We ran r2SCAN+rVV10 on NiCdCl4 [No. 12] (remark: other calculations of this phase find no net moment) and found that its total spin moment is 2.00 μB per formula unit.

We ran r2SCAN+rVV10 on IrTeI [No. 59] and found that its total spin moment is 0.00 μB per formula unit.

When CuAg3F6 [No. 14] is calculated with DFT (r2SCAN), the total spin moment is 0.00 μB per formula unit.

When calcium hexaborate [No. 1] is calculated with DFT (r2SCAN), the total spin moment is 0.00 μB per formula unit.

We ran DFT (PBE) on Y2Pt2Sn [P4/mbm] and found that its total spin moment is 0.00 μB per formula unit.

We ran rev-vdW-DF2 on NiAs-type PtSn [P63/mmc] and found that its total spin moment is 0.00 μB per formula unit.

When AgSrSi [No. 187] is calculated with DFT (PBEsol), the total spin moment is 0.00 μB per formula unit.

We ran DFT (r2SCAN) on Li4NaF5 [No. 87] and found that its total spin moment is 0.00 μB per formula unit.

When Pt3AgGaGe [P-6m2] is calculated with DFT (r2SCAN), the total spin moment is 0.00 μB per formula unit.

When Ga3Ni4Ge [No. 229] is calculated with DFT (r2SCAN), the total spin moment is 0.00 μB per formula unit.

We ran DFT (r2SCAN) on Sn5Rh6B2 [No. 189] and found that its total spin moment is 0.00 μB per formula unit.

When RhAs3 [Im-3] is calculated with DFT (PBE), the total spin moment is 0.00 μB per formula unit.